First-principles data

| Crystal | Theory | net magnetization [Bohr magnetons per atom] |
|---|---|---|
| enargite-type Cu3PS4 | r²SCAN | 0.00 |